Simulation summary

compound  symmetry  method  remark  min. phonon freq. (imag. as negative) [cm-1]  upper limit of the phonon spectrum [cm-1]  zone-center wavenumber ν_LO of the highest longitudinal mode [cm-1]
Zn₂Ta₂O₇  C2/m  r2SCAN meta-GGA  has imaginary modes  -99  1003  1003